First-principles data

cubic SnMg2, Zn on the Mg site (Zn_{Mg}), growth conditions most conducive to defect formation by r2SCAN with HSE06 band edges -> E_f(q = 0, EF = E_VBM) 0.47 eV
Ga2SrO4 [P2_1], Ga on the Sr site (Ga_{Sr}), Wyckoff 2a (0.2, 0, 0.04), at the chemical potential limit that most favors the defect by r2SCAN with HSE06 band edges -> E_f(q = +1, EF = E_VBM) -1.07 eV, E_f(q = 0, EF = E_VBM) 2.26 eV, E_f(q = -1, EF = E_VBM) 5.82 eV
kappa-Al2O3, Al self-interstitial (Al_{i}), growth conditions most conducive to defect formation by r2SCAN with HSE06 band edges (remark: further charges may be stable) -> E_f(q = +3, EF = E_VBM) -11.00 eV
ordered BeGeAs0.5P1.5 [C2], P on the As site (P_{As}), growth conditions most conducive to defect formation by r2SCAN with HSE06 band edges -> E_f(q = 0, EF = E_VBM) -0.04 eV
ordered CdSnSb0.5P1.5 [C2], In on the Cd site (In_{Cd}), growth conditions most conducive to defect formation by r2SCAN+rVV10 with HSE06 band edges -> E_f(q = +1, EF = E_VBM) -0.33 eV, E_f(q = 0, EF = E_VBM) 0.47 eV
Zn4P6ON12 [I-43m], N self-interstitial (N_{i}), in equilibrium with the host's decomposition products by r2SCAN with HSE06 band edges -> E_f(q = +1, EF = E_VBM) 2.52 eV, E_f(q = 0, EF = E_VBM) 3.83 eV, E_f(q = -1, EF = E_VBM) 7.02 eV
ScY3O6 [Cmc2_1], N on the O site (N_{O}), Wyckoff 4a (0, 0.48, 0.83), at the chemical potential limit that most favors the defect by r2SCAN with HSE06 band edges -> E_f(q = +3, EF = E_VBM) -1.16 eV, E_f(q = +2, EF = E_VBM) -0.59 eV, E_f(q = 0, EF = E_VBM) 1.87 eV, E_f(q = -1, EF = E_VBM) 3.96 eV
GaCdSbSe [R3m], Ga vacancy (V_{Ga}), growth conditions most conducive to defect formation by r2SCAN+rVV10 with HSE06 band edges (remark: further charges may be stable) -> E_f(q = +1, EF = E_VBM) 2.69 eV, E_f(q = -2, EF = E_VBM) 3.13 eV, E_f(q = -3, EF = E_VBM) 4.12 eV
Mg3As2 [Ia-3], interstitial Mg, in the growth that favours it most by r2SCAN with HSE06 band edges (remark: further charges may be stable) -> E_f(q = +2, EF = E_VBM) -2.42 eV, E_f(q = +1, EF = E_VBM) -0.51 eV, E_f(q = 0, EF = E_VBM) 1.50 eV
Ca4GeN4 [P2_1/c], Ge on the Ca site (Ge_{Ca}), crystallographic site 4e at (0.42, 0.24, 0.46), synthesis conditions most favoring the defect by r2SCAN with HSE06 band edges -> E_f(q = +2, EF = E_VBM) -0.34 eV, E_f(q = 0, EF = E_VBM) 3.02 eV
CdSbS2Cl [Pnma], Sm on the Cd site (Sm_{Cd}), growth conditions most conducive to defect formation by r2SCAN with HSE06 band edges -> E_f(q = +1, EF = E_VBM) -0.57 eV, E_f(q = 0, EF = E_VBM) 1.82 eV
Ti2Bi2O7 [C2/m], H at an interstitial site (H_{i}), growth conditions most conducive to defect formation by r2SCAN with HSE06 band edges -> E_f(q = +1, EF = E_VBM) -1.73 eV, E_f(q = -1, EF = E_VBM) 4.06 eV
ordered Ge0.5Si0.5S2 [I-4], Ge on the Si site (Ge_{Si}), growth conditions most conducive to defect formation by r2SCAN with HSE06 band edges (remark: further charges may be stable) -> E_f(q = +2, EF = E_VBM) 0.14 eV, E_f(q = +1, EF = E_VBM) -0.06 eV, E_f(q = 0, EF = E_VBM) 0.02 eV
ordered Cd0.25Zn0.75Se [Amm2], Se self-interstitial (Se_{i}), growth conditions most conducive to defect formation by r2SCAN+rVV10 with HSE06 band edges -> E_f(q = +2, EF = E_VBM) 1.97 eV, E_f(q = +1, EF = E_VBM) 1.49 eV, E_f(q = 0, EF = E_VBM) 1.68 eV, E_f(q = -1, EF = E_VBM) 4.27 eV, E_f(q = -2, EF = E_VBM) 6.58 eV
tetragonal Cu2BeSiTe4 [I-42m], Sm incorporated on the Cu sublattice, in the growth regime where the defect forms most readily by r2SCAN+rVV10 with HSE06 band edges (remark: further charges may be stable) -> E_f(q = +2, EF = E_VBM) 2.71 eV, E_f(q = +1, EF = E_VBM) 2.93 eV, E_f(q = 0, EF = E_VBM) 3.25 eV
Al2ZnSe4 [I-4], H at an interstitial site (H_{i}), growth conditions most conducive to defect formation by r2SCAN with HSE06 band edges -> E_f(q = +1, EF = E_VBM) 0.01 eV, E_f(q = 0, EF = E_VBM) 2.78 eV, E_f(q = -1, EF = E_VBM) 3.80 eV
SnSr2S4 [Ama2], La on the Sr site (La_{Sr}), Wyckoff 4a (0, 0, 0), at the chemical potential limit that most favors the defect by r2SCAN+rVV10 with HSE06 band edges (remark: further charges may be stable) -> E_f(q = +1, EF = E_VBM) -1.58 eV
half-Heusler RuVSb [F-43m], As on the Sb site (As_{Sb}), growth conditions most conducive to defect formation by r2SCAN with HSE06 band edges -> E_f(q = 0, EF = E_VBM) 0.33 eV
ordered AgAlTe0.5Se1.5 [C2], N on the Te site (N_{Te}), growth conditions most conducive to defect formation by r2SCAN+rVV10 with HSE06 band edges -> E_f(q = 0, EF = E_VBM) 3.27 eV, E_f(q = -1, EF = E_VBM) 3.36 eV
gamma-BiB3O6 [P2_1/c], F on the O site (F_{O}), crystallographic site 4e at (0.23, 0.58, 0.94), synthesis conditions most favoring the defect by r2SCAN with HSE06 band edges -> E_f(q = +1, EF = E_VBM) -2.28 eV, E_f(q = 0, EF = E_VBM) 1.36 eV, E_f(q = -1, EF = E_VBM) 5.91 eV
Pd3CaBa2O6 [Fmmm], O self-interstitial (O_{i}), growth conditions most conducive to defect formation by r2SCAN with HSE06 band edges -> E_f(q = -1, EF = E_VBM) 2.81 eV, E_f(q = -2, EF = E_VBM) 4.61 eV
C [Fd-3m], In on C's site, in the growth that favours it most by r2SCAN with HSE06 band edges -> E_f(q = +2, EF = E_VBM) 14.23 eV, E_f(q = +1, EF = E_VBM) 14.32 eV, E_f(q = 0, EF = E_VBM) 15.29 eV, E_f(q = -1, EF = E_VBM) 17.13 eV
rock-salt MgS [Fm-3m], V on Mg's site, in the growth that favours it most by r2SCAN with HSE06 band edges -> E_f(q = +3, EF = E_VBM) -1.39 eV, E_f(q = +2, EF = E_VBM) -1.58 eV, E_f(q = +1, EF = E_VBM) -1.16 eV, E_f(q = 0, EF = E_VBM) 0.29 eV, E_f(q = -1, EF = E_VBM) 4.74 eV
GaNa3K6Sb4 [P6_3/mmc], Na on the K site (Na_{K}), growth conditions most conducive to defect formation by r2SCAN+rVV10 with HSE06 band edges (remark: further charges may be stable) -> E_f(q = +1, EF = E_VBM) 0.03 eV, E_f(q = 0, EF = E_VBM) 0.17 eV, E_f(q = -1, EF = E_VBM) 1.65 eV
PrCsS2 [R-3m], Mg on the Pr site (Mg_{Pr}), growth conditions most conducive to defect formation by r2SCAN+rVV10 with HSE06 band edges (remark: further charges may be stable) -> E_f(q = +3, EF = E_VBM) -0.29 eV, E_f(q = +2, EF = E_VBM) 0.50 eV, E_f(q = +1, EF = E_VBM) 0.95 eV, E_f(q = -1, EF = E_VBM) 2.60 eV
ZnSeO3 [Pnma], O self-interstitial (O_{i}), growth conditions most conducive to defect formation by r2SCAN with HSE06 band edges (remark: further charges may be stable) -> E_f(q = 0, EF = E_VBM) 2.69 eV, E_f(q = -2, EF = E_VBM) 8.23 eV
Zr3Ca2O8 [C2/m], Cl on the O site (Cl_{O}), most favourable growth environment for this defect, position 4i, (x, y, z) = (0.4, 0, 0.57) by r2SCAN with HSE06 band edges (remark: further charges may be stable) -> E_f(q = +1, EF = E_VBM) -3.26 eV, E_f(q = 0, EF = E_VBM) 1.39 eV, E_f(q = -1, EF = E_VBM) 7.16 eV
Hg4BeSe5 [I-4], Be vacancy, in the growth that favours it most by r2SCAN+rVV10 with HSE06 band edges (remark: further charges may be stable) -> E_f(q = +4, EF = E_VBM) 1.09 eV, E_f(q = +3, EF = E_VBM) 1.06 eV, E_f(q = +2, EF = E_VBM) 0.85 eV, E_f(q = 0, EF = E_VBM) 1.10 eV, E_f(q = -2, EF = E_VBM) 1.76 eV
Sr2ZnSbP [P21/m], interstitial H, in the growth that favours it most by r2SCAN+rVV10 with HSE06 band edges -> E_f(q = +1, EF = E_VBM) 0.80 eV, E_f(q = -1, EF = E_VBM) 1.17 eV
CaZnOS [P63mc], O vacancy, in the growth that favours it most by r2SCAN with HSE06 band edges (remark: further charges may be stable) -> E_f(q = +2, EF = E_VBM) -1.54 eV, E_f(q = +1, EF = E_VBM) -0.14 eV, E_f(q = 0, EF = E_VBM) 1.64 eV
ordered Mg0.2Cd0.8S [I-4], S vacancy (V_{S}), 2c site (0, 0.5, 0.25), most favorable growth conditions for this defect by r2SCAN+rVV10 with HSE06 band edges -> E_f(q = +2, EF = E_VBM) -1.15 eV, E_f(q = +1, EF = E_VBM) 0.56 eV, E_f(q = 0, EF = E_VBM) 1.35 eV, E_f(q = -1, EF = E_VBM) 4.09 eV, E_f(q = -2, EF = E_VBM) 7.07 eV
Cd2ZnO3 [Imm2], Al on Zn's site, in the growth that favours it most by r2SCAN with HSE06 band edges (remark: further charges may be stable; Its formation energy is below zero at every Fermi level, so either the crystal takes up this defect in bulk, or a competing phase that would limit it isn't listed) -> E_f(q = +1, EF = E_VBM) -2.08 eV